First-principles data

| crystal | symmetry | functional | result |
|---|---|---|---|
| Cu2PuBr6 | P21/c | r2SCAN+U+rVV10 | sizes of spin moments (with spin-orbit coupling, Pu) 3.91 μB; net spin moment (with spin-orbit coupling) 3.87 μB per formula unit |
| Na2U2O5F2 | I4/mmm, tetragonal | r2SCAN+U | sizes of spin moments (with spin-orbit coupling, U) 0.83 μB |
| Ca2AgPuO6 | C2/m, monoclinic | r2SCAN+U | sizes of spin moments (with spin-orbit coupling, Pu) 1.20 μB |
| NaLi3NiTeO6 | C2 | r2SCAN+U | sizes of spin moments (with spin-orbit coupling, Ni) 1.69 μB |
| orthorhombic perovskite strontium plutonate | - | r²SCAN | sizes of spin moments (with spin-orbit coupling, Pu) 3.40 μB; net spin moment (with spin-orbit coupling) 3.84 μB per formula unit |
| VPd9Au2 | P4/mmm, tetragonal | r²SCAN | sizes of spin moments (with spin-orbit coupling, V) 1.43 μB |
| Ti3Bi | Pm-3n, cubic | r²SCAN | sizes of spin moments (with spin-orbit coupling, Ti) 0.62 μB; net spin moment (with spin-orbit coupling) 2.61 μB per formula unit |
| YNi2PaO6 | P21/c | r2SCAN+U | sizes of spin moments (with spin-orbit coupling, Ni) 1.64 μB |
| Sc3TaFe8 | R3m, rhombohedral | r²SCAN | sizes of spin moments (with spin-orbit coupling, Ta) 0.94 μB; sizes of spin moments (with spin-orbit coupling, Fe) 2.47 μB; net spin moment (with spin-orbit coupling) 14.14 μB per formula unit |
| NpVF6 | Fm-3m, cubic | r2SCAN+U | sizes of spin moments (with spin-orbit coupling, Np) 2.56 μB; sizes of spin moments (with spin-orbit coupling, V) 2.19 μB; net spin moment (with spin-orbit coupling) 5.87 μB per formula unit |
| Na3Cr2PaTe6 | C2/m, monoclinic | r2SCAN+rVV10 | sizes of spin moments (with spin-orbit coupling, Cr) 3.65 μB; sizes of spin moments (with spin-orbit coupling, Pa) 0.69 μB; net spin moment (with spin-orbit coupling) 7.95 μB per formula unit |
| CoPa2SnO8 | Cmmm, orthorhombic | r2SCAN+U | sizes of spin moments (with spin-orbit coupling, Co) 2.61 μB |
| NpTeO6 | R-3, rhombohedral | r²SCAN | sizes of spin moments (with spin-orbit coupling, Np) 0.94 μB |
| LiTl2MoCl6 | R-3m, rhombohedral | r2SCAN+U+rVV10 | sizes of spin moments (with spin-orbit coupling, Mo) 2.11 μB |
| Ta2Mn3Ru | P6_3/mmc, hexagonal | r²SCAN | sizes of spin moments (with spin-orbit coupling, Ta) 0.15 μB; sizes of spin moments (with spin-orbit coupling, Mn) 2.56 μB |
| MnAuInTe3 | Pnma | r2SCAN+rVV10 | sizes of spin moments (with spin-orbit coupling, Mn) 4.14 μB; net spin moment (with spin-orbit coupling) 4.17 μB per formula unit |
| Tl4PuSe4 | C2/m, monoclinic | r2SCAN+rVV10 | sizes of spin moments (with spin-orbit coupling, Pu) 4.03 μB; net spin moment (with spin-orbit coupling) 3.89 μB per formula unit |
| Tl2CrZr2Se6 | C2/m, monoclinic | r2SCAN+rVV10 | sizes of spin moments (with spin-orbit coupling, Cr) 3.37 μB |
| K2PuF7 | C2/c, monoclinic | r²SCAN | sizes of spin moments (with spin-orbit coupling, Pu) 2.54 μB; net spin moment (with spin-orbit coupling) 2.84 μB per formula unit |
| TiPt3Zn2 | P4/mmm | r²SCAN | sizes of spin moments (with spin-orbit coupling, Ti) 0.60 μB |
| NaCa2PuO6 | P2_1/c, monoclinic | r2SCAN+U | sizes of spin moments (with spin-orbit coupling, Pu) 1.12 μB; net spin moment (with spin-orbit coupling) 0.97 μB per formula unit |
| Ni3Au5 | Cmmm | r²SCAN | sizes of spin moments (with spin-orbit coupling, Ni) 0.66 μB |
| PuOF2 | C2/c, monoclinic | r2SCAN+U | sizes of spin moments (with spin-orbit coupling, Pu) 3.41 μB; net spin moment (with spin-orbit coupling) 3.85 μB per formula unit |
| K3La3USe8 | R-3m, rhombohedral | r2SCAN+rVV10 | sizes of spin moments (with spin-orbit coupling, U) 1.86 μB |
| AgSn(SO4)2 | R-3, rhombohedral | r²SCAN | sizes of spin moments (with spin-orbit coupling, Sn) 0.22 μB |
| Tl3Cr2PuSe6 | C2/m, monoclinic | r2SCAN+rVV10 | sizes of spin moments (with spin-orbit coupling, Cr) 3.05 μB; sizes of spin moments (with spin-orbit coupling, Pu) 4.52 μB; net spin moment (with spin-orbit coupling) 10.85 μB per formula unit |
| GdIrZn4 | F-43m, cubic | r²SCAN | sizes of spin moments (with spin-orbit coupling, Gd) 7.03 μB |
| Ac2CuUS6 | C2/m, monoclinic | r²SCAN | sizes of spin moments (with spin-orbit coupling, U) 1.17 μB |
| Li3NpTi2Se6 | C2/m | r²SCAN | sizes of spin moments (with spin-orbit coupling, Np) 3.37 μB; sizes of spin moments (with spin-orbit coupling, Ti) 0.96 μB; net spin moment (with spin-orbit coupling) 5.88 μB per formula unit |
| Sr2EuReO6 | P2_1/c, monoclinic | r²SCAN | sizes of spin moments (with spin-orbit coupling, Eu) 6.26 μB; sizes of spin moments (with spin-orbit coupling, Re) 0.69 μB; net spin moment (with spin-orbit coupling) 7.92 μB per formula unit |
| HfCo4As2 | P42/mnm | r²SCAN | sizes of spin moments (with spin-orbit coupling, Co) 1.52 μB |
| CsPb2CrBr8 | P-1, triclinic | r2SCAN+U+rVV10 | sizes of spin moments (with spin-orbit coupling, Cr) 2.90 μB |